| Formula | Symmetry | Functional | Result |
|---|---|---|---|
| PdCuAsSe2 | Cmc21, no. 36 | r²SCAN+rVV10 | cell volume V (Z = 4) 387.4 Å³ |
| In2GeHfO7 | Cm, no. 8 | MACE-MPA-0 (machine-learned potential) | conventional cell volume 321.7 Å³; number of atoms in the cell 22 |
| Zr2TiHfO8 | C222, no. 21 | AM05 | unit cell volume 323.4 Å³; number of formula units Z 2 |
| D022 Al3Ti | I4/mmm, no. 139 | PET-MAD (a learned potential that was trained on r²SCAN), at its own relaxed structure and not DFT's | volume of the conventional unit cell 125.1 Å³; number of atoms in the cell 8 |
| B2 YAu | Pm-3m | RPBE | cell volume V 48.21 Å³; number of atoms in the cell 2 |
| In6Ga2PtO8 | Fm-3m | GGA-PBEsol | unit cell volume (Z = 4) 1007 Å³ |
| MoPb2O5 | I4mm, no. 107 | MACE-MPA-0+D3(BJ) (machine-learned potential) | unit cell volume 304.6 Å³; number of formula units Z 2 |
| Pt3Tl2Se2S2 | P2/m, no. 10 | r²SCAN+rVV10 | cell volume 399.6 Å³; number of formula units Z 2 |
| Ag2CO3 | P21/m, no. 11 | GGA-PBEsol | volume of the conventional unit cell (12 atoms) 147.7 Å³; volume per atom 12.31 Å³ |
| GeSi5 | P-3m1, no. 164 | r²SCAN | conventional cell volume (Z = 2) 246.2 Å³ |
| Al3FeSc2 | P63/mmc, no. 194 | r²SCAN | conventional cell volume (12 atoms) 205.3 Å³; volume per atom 17.11 Å³ |
| RhInO4H2 | R-3m, no. 166 | r²SCAN | conventional cell volume (hexagonal axes) 237.4 Å³; number of formula units Z 3 |
| LuScTaNbO8 | P2 | GGA-PBEsol | volume of the conventional unit cell 143.3 Å³; number of formula units Z 1; volume per atom 11.94 Å³ |
| CuRaO2 | Cmcm, no. 63 | r²SCAN | volume of the conventional unit cell (16 atoms) 276.2 Å³; volume per atom 17.26 Å³ |
| NiPd2Sn6 | P21/c | r²SCAN | conventional cell volume (Z = 2) 382.9 Å³ |
| Pd2S | P-421c, no. 114 | r²SCAN+rVV10 | cell volume V (Z = 10) 498.9 Å³ |
| AuSc2Mg | P4/mmm, no. 123 | SCAN+rVV10 | unit cell volume 81.94 Å³; number of atoms in the cell 4 |
| K2Si4O9 | P-3, no. 147 | r²SCAN | unit-cell volume 241.3 Å³; number of formula units Z 1 |
| ordered In0.5Ga0.5As | R-3m, no. 166 | r²SCAN+rVV10 | conventional cell volume (hexagonal axes) 248.4 Å³; number of atoms in the cell 12; volume per atom 20.70 Å³ |
| Hg2Zn5O7 | I-4m2 | MACE-MPA-0+D3(BJ) (machine-learned potential) | conventional cell volume (Z = 2) 381.5 Å³ |
| Sn3CoAu3 | R-3, no. 148 | PET-OMat-S (machine-learned potential) | conventional cell volume (hexagonal axes) 873.1 Å³; number of atoms in the cell 42; volume per atom 20.79 Å³ |
| Ti2Sn | P63/mmc | GGA-PBEsol | conventional cell volume (Z = 2) 106.1 Å³ |
| Nb2CN | P-6m2, no. 187 | GGA-PBEsol | volume of the conventional unit cell (Z = 1) 43.83 Å³ |
| HfZr4O10 | Immm, no. 71 | r²SCAN | conventional cell volume 328.3 Å³; number of formula units Z 2 |
| InGa2NSb2 | Cm | GGA-PBEsol | unit cell volume 276.2 Å³; number of atoms in the cell 12 |
| ScRb2CsP2O8 | P-3m1, no. 164 | HSE | unit cell volume (Z = 1) 219.2 Å³ |
| Ni2CuO4 | P-1, no. 2 | r²SCAN | unit-cell volume 70.49 Å³; number of atoms in the cell 7 |
| SbPS | P1, no. 1 | r²SCAN+rVV10 | cell volume V (Z = 2) 157.8 Å³; volume per atom 26.31 Å³ |
| HfLaN2 | R-3m, no. 166 | r²SCAN | volume of the conventional unit cell (hexagonal axes) 171.7 Å³; number of formula units Z 3 |
| AgCu2HfSe4 | I-42m | GGA-PBEsol | volume of the unit cell 369.7 Å³; number of formula units Z 2 |
| OsZrHf14O32 | P1, no. 1 | r²SCAN | unit cell volume 551.0 Å³; number of formula units Z 1 |
| IrHf7 | I4/mmm, no. 139 | r²SCAN | conventional cell volume 329.0 Å³; number of formula units Z 2; volume per atom 20.56 Å³ |